Computed values

Formula; Symmetry; Theory; Root mean square Fermi speed [×10⁶ m/s]; Coupling weighted logarithmic mean phonon energy [meV]; Coupling weighted root mean square phonon energy [meV]; Lambda times mean square phonon energy [meV²]; Phonon energy below which half of lambda lies [meV]; Highest phonon energy [meV]
CaRu2SiP; I4mm, tetragonal; DFT (r2SCAN); 0.42; 23; 29; 340; 23; 50